Calculations on a copper interstitial (Cu(i)) in rhombohedral IrF3 (iridium(III) fluoride) in R-3c with r2SCAN with HSE06 band edges yield an unpaired-electron count n_unp at a net charge of +1 of 0.00 and an unpaired-electron count n_unp at a net charge of 0 of 1.

Calculations on Al on Sn's site in CaSnO3 in R-3 with r2SCAN with HSE06 band edges yield an unpaired-electron count n_unp at a net charge of +2 of 1.

Calculations on S on F's site in AgBiF4 in P4/mmm with r2SCAN with HSE06 band edges yield an unpaired-electron count n_unp at a net charge of 0 of 1 and an unpaired-electron count n_unp at a net charge of -1 of 0.00.

Calculations on Zn on S's site in Dy2ZnS4 in Pnma (site 8d at 0.17 0.52 0.25) with r2SCAN with HSE06 band edges (remark: further charges may be stable) yield an unpaired-electron count n_unp at a net charge of +4 of 0.00, an unpaired-electron count n_unp at a net charge of +2 of 0.00, an unpaired-electron count n_unp at a net charge of 0 of 0.00 and an unpaired-electron count n_unp at a net charge of -1 of 1.

With r2SCAN with HSE06 band edges, we obtain for substitutional niobium on the zirconium site (Nb(Zr)) in monoclinic La2Zr2O7 (lanthanum zirconium oxide) in C2/m an unpaired-electron count n_unp at a net charge of +1 of 0.00, an unpaired-electron count n_unp at a net charge of 0 of 1 and an unpaired-electron count n_unp at a net charge of -1 of 2.

With r2SCAN with HSE06 band edges, we obtain for substitutional aluminum on the tin site (Al(Sn)) in rhombohedral K2SnN6H12 in R-3 an unpaired-electron count n_unp at a net charge of +1 of 0.00, an unpaired-electron count n_unp at a net charge of 0 of 1 and an unpaired-electron count n_unp at a net charge of -1 of 0.00.

With r2SCAN with HSE06 band edges, we obtain for substitutional fluorine on the oxygen site (F(O)) in CrVO4-type indium orthophosphate (crystallographic site 8f, atomic coordinates (0, 0.25, 0.06)) (remark: further charges may be stable) an unpaired-electron count n_unp at a net charge of +1 of 0.00 and an unpaired-electron count n_unp at a net charge of 0 of 1.

Calculations on substitutional tantalum on the titanium site (Ta(Ti)) in rhombohedral ZnTiF6 (zinc fluorotitanate) in R-3 with r2SCAN with HSE06 band edges (remark: further charges may be stable; Its formation energy is below zero at every Fermi level, so either the crystal takes up this defect in bulk, or a competing phase that would limit it isn't listed) yield an unpaired-electron count n_unp at a net charge of +1 of 0.00 and an unpaired-electron count n_unp at a net charge of 0 of 1.

With r2SCAN with HSE06 band edges, we obtain for a magnesium interstitial (Mg(i)) in monoclinic CdMg5S6 in C2/m (remark: further charges may be stable) an unpaired-electron count n_unp at a net charge of +2 of 0.00 and an unpaired-electron count n_unp at a net charge of +1 of 1.

Calculations on an oxygen vacancy (V(O)) in M-type holmium orthotantalate (crystallographic site 8f, atomic coordinates (0.24, 0.47, 0.21)) with r2SCAN with HSE06 band edges yield an unpaired-electron count n_unp at a net charge of +2 of 0.00, an unpaired-electron count n_unp at a net charge of +1 of 1, an unpaired-electron count n_unp at a net charge of 0 of 0.00 and an unpaired-electron count n_unp at a net charge of -1 of 1.

With r2SCAN with HSE06 band edges, we obtain for Ba vacancy in BaY2Si2O7F2 in P-1 an unpaired-electron count n_unp at a net charge of -1 of 1 and an unpaired-electron count n_unp at a net charge of -2 of 0.00.

With r2SCAN with HSE06 band edges, we obtain for substitutional platinum on the zirconium site (Pt(Zr)) in ferroelectric orthorhombic zirconium oxide an unpaired-electron count n_unp at a net charge of +2 of 2, an unpaired-electron count n_unp at a net charge of +1 of 1, an unpaired-electron count n_unp at a net charge of 0 of 0.00, an unpaired-electron count n_unp at a net charge of -1 of 1, an unpaired-electron count n_unp at a net charge of -2 of 0.00 and an unpaired-electron count n_unp at a net charge of -4 of 0.00.

With r2SCAN+rVV10 with HSE06 band edges, we obtain for substitutional niobium on the zirconium site (Nb(Zr)) in rhombohedral ordered Hf0.75Zr0.25S2 in R-3m (remark: further charges may be stable) an unpaired-electron count n_unp at a net charge of +1 of 0.00, an unpaired-electron count n_unp at a net charge of 0 of 1 and an unpaired-electron count n_unp at a net charge of -1 of 2.

With r2SCAN with HSE06 band edges, we obtain for an arsenic vacancy (V(As)) in monoclinic BaAs2O6 in C2/c (reduced coordinates (0, 0.69, 0.25), position 4e) an unpaired-electron count n_unp at a net charge of -5 of 0.00.

With r2SCAN with HSE06 band edges, we obtain for a manganese interstitial (Mn(i)) in rhombohedral CrMnK3O8 in R3m (remark: further charges may be stable) an unpaired-electron count n_unp at a net charge of +1 of 2.

Calculations on K on Ba's site in BaSiN2 in Cmce with r2SCAN with HSE06 band edges (remark: further charges may be stable) yield an unpaired-electron count n_unp at a net charge of 0 of 1 and an unpaired-electron count n_unp at a net charge of -1 of 0.00.